{"formula": "RbReN₂", "sg": "Cmce", "xc": "r²SCAN", "total magnetic moment [μB/formula unit]": 0.00}
{"formula": "Sc₅MnSi₄", "sg": "C2/m", "xc": "PBE", "net magnetic moment [μB per formula unit]": 0.00}
{"formula": "MoFe3Au3ZnSn", "sg": "Immm", "xc": "r²SCAN", "remark": "the magnetic order is undecided", "magnetic moment [μB/formula unit]": 7.72}
{"formula": "AgAlSeS", "sg": "Pna2₁", "xc": "r2SCAN+rVV10", "total moment μ_tot [μB per formula unit]": 0.00}
{"formula": "ZnZrO₃", "sg": "R3̄", "xc": "r²SCAN", "net magnetic moment [μB per formula unit]": 0.00}
{"formula": "MnCo₂Pb", "sg": "Fm3̄m", "xc": "OFR2", "magnetic moment [μB per formula unit]": 5.15}
{"formula": "NaY₂F₇", "sg": "R3̄m", "xc": "r²SCAN", "total spin moment [μB per formula unit]": 0.00}
{"formula": "Cs₂WO₄", "sg": "P3̄m1", "xc": "r²SCAN", "net moment [μB/formula unit]": 0.00}
{"formula": "NpH₂", "sg": "Fm3̄m", "xc": "r²SCAN", "remark": "not the ground state; doubtful: the cells may be in different spin or electronic states, so their differences needn't come from the stated change", "net moment [μB/formula unit]": 3.77}
{"formula": "MgFe₄Al₈", "sg": "I4/mmm", "xc": "r²SCAN", "magnetic moment [μB per formula unit]": 7.46}
{"formula": "zabuyelite (Li₂CO₃)", "xc": "r2SCAN+rVV10", "net magnetic moment [μB/formula unit]": 0.00}
{"formula": "Lu₂Cu₆ScIn₃O₁₂", "sg": "P3̄1m", "xc": "r2SCANh", "magnetic moment per formula unit [μB]": 0.00}
{"formula": "Gd₃In₅O₁₂", "sg": "Ia3̄d", "xc": "PBEsol+SOC", "total moment μ_tot [μB per formula unit]": 20.86}
{"formula": "FeCoPtNi", "sg": "Pmmm", "xc": "rMS-RPBEl", "magnetic moment per formula unit [μB]": 5.80}
{"formula": "Bi₃SeS₂", "sg": "P3̄m1", "xc": "rev-vdW-DF2", "net magnetic moment [μB per formula unit]": 0.00}
{"formula": "BaBS₃", "sg": "P2₁/c", "xc": "r²SCAN", "net magnetic moment [μB/formula unit]": 0.00}
{"formula": "LiCaN2", "sg": "P63/mmc", "xc": "PBE", "net magnetic moment [μB per formula unit]": 0.00}
{"formula": "HfWTc₂", "sg": "Fm3̄m", "xc": "r²SCAN", "magnetic moment [μB per formula unit]": 0.00}
{"formula": "Dy(OH)3", "sg": "P63/m", "xc": "r²SCAN", "remark": "4f moments left out", "net moment [μB/formula unit]": 0.00}
{"formula": "LiTaW₃B₅", "sg": "P1̄", "xc": "PBE", "total spin moment per formula unit [μB]": 0.00}
{"formula": "SrV₃Si₂", "sg": "C2/m", "xc": "r²SCAN", "total magnetic moment [μB per formula unit]": 0.03}
{"formula": "CeYb₄O₅", "sg": "R3̄m", "xc": "r2SCAN+U", "remark": "the magnetic order is undecided", "total magnetic moment per formula unit [μB]": 1.21}
{"formula": "GeCl₂", "sg": "P4₁22", "xc": "rev-vdW-DF2", "total spin moment [μB/formula unit]": 0.00}
{"formula": "SrSi₂", "sg": "P6₃/mmc", "xc": "r²SCAN", "net moment [μB/formula unit]": 0.00}